Simulation summary

At the r2SCAN with HSE06 band edges level, a N_O center in CaMgP2O7 in P-1 (most favourable growth environment for this defect, position 2i, (x, y, z) = (0.22, 0.89, 0.02)) shows a formation energy with the Fermi level at midgap of 0.87 eV.

According to r2SCAN with HSE06 band edges, a V_Ga center in Ga2S3 in Imm2 (in the growth environment that most promotes this defect) (remark: further charges may be stable) has a formation energy with the Fermi level at midgap of 0.83 eV.